Computed values

* Cd₂Zn₂Se₃Te in C2, #5: Stillinger-Weber (force field) volume of the conventional unit cell (16 atoms) 425.5 Å³, volume per atom 26.59 Å³
* 8H-ZnS: Stillinger-Weber (force field) volume of the conventional unit cell (16 atoms) 316.0 Å³, volume per atom 19.75 Å³
* spinel CdIn2O4 in Fd-3m: PBEsol volume of the conventional unit cell (Z = 8) 776.5 Å³
* DyNi₂P₂ in I4/mmm, #139: OFR2 volume of the conventional unit cell 138.7 Å³, number of formula units Z 2
* Ta₄IrRhNi₁₆ in P1̄, #2: MACE-MPA-0 (machine-learned potential) volume of the conventional unit cell (22 atoms) 272.8 Å³
* NaAg₃HfS₄ in P4̄3m, #215: MACE-MPA-0 (machine-learned potential) volume of the conventional unit cell 234.5 Å³, number of atoms in the cell 9, volume per atom 26.05 Å³
* La2PtCuAu in P21/m: r2SCAN volume of the conventional unit cell 237.6 Å³, number of formula units Z 2
* LaPdFeGe₂ in F222, #22: PET-OMat-S (machine-learned potential) volume of the conventional unit cell 381.2 Å³, number of formula units Z 4
* BiSbV₂O₈ in P2, #3: PBEsol+U volume of the conventional unit cell (Z = 1) 186.1 Å³, volume per atom 15.51 Å³
* Mg₄N₂ClI in R3̄m, #166: PBEsol volume of the conventional unit cell (hexagonal axes) 373.3 Å³, number of atoms in the cell 24
* PdIn in R-3m: LDA volume of the conventional unit cell (hexagonal axes, Z = 3) 102.9 Å³
* HfTi₂O₆ in P3̄1m, #162: PBEsol volume of the conventional unit cell 97.79 Å³, number of formula units Z 1, volume per atom 10.87 Å³